DFT results

Lu3ScS8 in P1, on the lattice of YLu3S8 | DFT-r2SCAN | static dielectric constant ε_0 12.7
Ba₃Ta₆Si₄O₂₆ in P6̄2m, no. 189 | DFT-r2SCAN (remark: signs depend on the cell's orientation) | piezoelectric strain coefficient d11 -3.3 pC/N
Li₂PO₃F in Pnma, no. 62 | DFT-HSE06 | net magnetization 0.00 μB per atom
crystalline TaAlC2 on amorphous HfSiO4 with 7 O/nm² between them | DFT-r2SCAN (remark: a learned potential made the glass) | vacuum WF of the gate electrode with the dielectric removed 4.995 eV
V2CoPt in P4/mmm | DFT-r2SCAN | net magnetization 0.00 μB per atom
La₃YbO₄Se₃ in Amm2, no. 38 | DFT-r2SCAN | electron DOS effective mass 16 m_e | conduction band effective density of states N_c at 300 K 1.5e+21 per cm³ | energy of the next same-spin conduction band above the lowest conduction band 1.85 eV | valence-band hole effective mass 1.2 m_e | m_dh* 5.5 m_e | effective density of states at the valence band edge at 300 K 3.2e+20 per cm³
CeB2C in R-3m | DFT-r2SCAN | plasma energy 2.07 eV | rms electron group velocity at E_F 1.79 ×10⁵ m/s | product of electrical resistivity ρ and carrier mean free path λ 28.8 ×10⁻¹⁶ Ω m² | smallest principal plasma frequency 1.46 eV | plasma frequency along the direction where it is highest 2.31 eV | ρλ product along the best axis 23.4 ×10⁻¹⁶ Ω m²
LaPtSbO6 in P312 | DFT-HSE06 | high-frequency relative permittivity 4.21 | RI 2.05 | optical anisotropy Δn 0.201 | reflectivity below the band gap 0.119 | electronic polarisability 15.5 Å³ per formula unit